DFT results

r²SCAN+U+rVV10 and HSE06 gives NH₄Co(HCO₂)Cl₂ (space group C2/c) an ε(0) of 5.7.

r2SCAN gives InGeNbO₆ (space group P4₂nm) an ε(0) of 22.2.